{"formula": "NaSb", "sg": "#14", "xc": "BLYP", "unit cell volume (16 atoms) [Å³]": 518.7}
{"formula": "ZnGaCN₃", "sg": "#9", "xc": "HSE06+D3", "unit cell volume [Å³]": 247.0, "number of formula units Z": 4}
{"formula": "Be₂TeSe", "sg": "#122", "xc": "DFT-r2SCAN", "unit cell volume [Å³]": 316.6, "number of formula units Z": 4}
{"formula": "CsCl-type AuMg", "xc": "PET-OMAD-S (machine-learned potential)", "unit cell volume (2 atoms) [Å³]": 34.46}
{"formula": "Ti₃Ir₂PdAl₃", "sg": "#189", "xc": "DFT-PBEsol", "unit cell volume [Å³]": 135.4, "number of formula units Z": 1}
{"formula": "Co₆Fe₃Si₃O₁₆", "sg": "#5", "xc": "DFT-r2SCAN", "unit cell volume [Å³]": 547.7, "number of atoms in the cell": 56}
{"formula": "Cu₃Co", "sg": "#166", "xc": "PET-OMat-S (machine-learned potential)", "unit cell volume (hexagonal axes) [Å³]": 139.3, "number of atoms in the cell": 12}
{"formula": "WPt₃", "sg": "#123", "xc": "EAM (force field)", "unit cell volume (4 atoms) [Å³]": 62.61}